First-principles data

Crystal	Symmetry	Method	Result
BaMgSn	P4/nmm	r²SCAN	volume of the unit cell 199.0 Å³; number of formula units Z 2; volume per atom 33.16 Å³
antiperovskite Li3SeH	-	r²SCAN	conventional cell volume (5 atoms) 60.22 Å³; volume per atom 12.04 Å³
CsRbBa2AsSb	P4mm	r²SCAN	unit cell volume 292.8 Å³; number of atoms in the cell 6
tetragonal TiAlSe	P4/nmm, no. 129	MACE-MPA-0 (machine-learned potential)	unit cell volume 105.9 Å³; number of atoms in the cell 6; volume per atom 17.65 Å³
trigonal WSTe	P-3m1, no. 164	LDA	unit cell volume (6 atoms) 122.7 Å³
orthorhombic CsCuZnTiSe4	Ama2, no. 40	HSEsol	unit cell volume (Z = 4) 887.7 Å³
orthorhombic Sn2SSe	Amm2, no. 38	r2SCAN+rVV10	unit cell volume 202.1 Å³; number of formula units Z 2; volume per atom 25.26 Å³
cubic NaYbF3	Pm-3m, no. 221	PBEsol	unit cell volume (Z = 1) 78.98 Å³